Au4Pb4Bi3Sb [P-43m, cubic] was studied in DFT-PBEsol (remark: doubtful), where its density of states within about 0.4 eV of the Fermi level equals 0.358 states/eV per atom.